[r²SCAN] Ta₂BCl₂ (space group P-3m1, #164): net magnetic moment μ = 0.00 Bohr magnetons per atom
[optB86b-vdW] TeICl (space group P21/m): net magnetic moment μ = 0.00 Bohr magnetons per atom
[r²SCAN+rVV10] Li₃AlF₆ (space group R-3c, #167): net magnetic moment μ = 0.00 Bohr magnetons per atom
[r²SCAN] LuCuZnSe₃ (space group Cmc2₁, #36): net magnetic moment μ = 0.00 Bohr magnetons per atom
[r²SCAN] CsAlF₃ (space group Fm-3m, #225): net magnetic moment μ = 0.00 Bohr magnetons per atom
[r²SCAN] rhombohedral PbZrO₃ (space group R3m, #160): net magnetic moment μ = 0.00 Bohr magnetons per atom
[HSE06] Ra7Sr3(O2)10 (space group Pmmm): net magnetic moment μ = 0.00 Bohr magnetons per atom
[r²SCAN+rVV10] Tl₂IBr (space group Fm-3m, #225): net magnetic moment μ = 0.00 Bohr magnetons per atom